crystal & space group & system & method & remark & result \\
\hline
Ru9ScY2 & R-3m & - & SevenNet-0 (machine-learned potential) & - & GH 27.93 GPa; Young's modulus (Voigt–Reuss–Hill average) 80.17 GPa; elastic stiffness c11 255.5 GPa; elastic stiffness c12 188.7 GPa; elastic stiffness c13 172.0 GPa; elastic stiffness c33 283.6 GPa \\
LiNb2O5 & Cmcm & (100) face & r2SCAN meta-GGA & - & specific surface energy 0.88 J/m2 \\
C2H10As2N2O4 & C2/c & point defect Cl_O & HSE06 hybrid DFT & - & (0/+) donor level above the valence band 2.12 eV; (0/+) donor level below the conduction band 2.65 eV; (-/0) acceptor level above the valence band 2.23 eV; (-/0) acceptor level below the conduction band 2.54 eV \\
caesium hexafluoroiridate(IV) (Cs2IrF6) & P-3m1 & - & r2SCAN meta-GGA & - & shear elastic modulus 11.5 GPa; Young's modulus (Y) 29.9 GPa; ν 0.30; calculated density 5.65 g/cc; modulus of hydrostatic compression 24.7 GPa; elastic anisotropy (universal index) 0.28 \\
Co6Ga5Sc & Cmmm & - & r2SCAN meta-GGA & - & 4p-projected electron count per Ga site in the occupied bands 2.4; band center ε_4p − EF of occupied Ga states -4.11 eV \\
K2Na3At5 & C2/m & - & r²SCAN+rVV10 & - & average volume of potassium atoms by Bader partitioning 23.9 Å^3; average volume of sodium atoms by Bader partitioning 10.9 Å^3; average volume of astatine atoms by Bader partitioning 64.9 Å^3 \\
lunar caustic (AgNO3) & R3c & point defect V_Ag, μi fixed by the host's decomposition phases & r²SCAN with HSE06 band edges & further charges may be stable & energy of formation for net charge 0 with the electron chemical potential at the VBM 0.69 eV; energy of formation for net charge -1 with the electron chemical potential at the VBM 2.04 eV \\
SbSe8V4 & I-4m2 & - & r2SCAN meta-GGA & - & D(EF) with spin-orbit interaction 0.27 per eV per atom \\
barium carbodiimide (BaCN2) & R-3m & - & r²SCAN with spin–orbit coupling & - & valence-band spin-splitting energy 0.00 meV; k-linear spin-splitting coefficient of the valence band 0.00 eV Å; conduction-band spin splitting Δc 0.00 meV; coefficient α of the linear-in-k spin splitting in the conduction band 0.00 eV Å \\
CoInLa2Sn & P4/mmm & - & r2SCAN meta-GGA & - & average interband contribution to Im(ε) in the 800–2500 nm range 36 \\
sodium pentahydrogen bis(phosphate) (Na(H3PO4)(H2PO4)) & P21/c & - & r2SCAN meta-GGA & - & stiffness matrix element C46 0.6 GPa \\
Zr3PdAl3Si2 & P-62m & - & vdW-DF3-opt1 & - & near-Fermi-level density of states (DOS, window half-width ≈ 0.2 eV) 0.690 states/eV per atom \\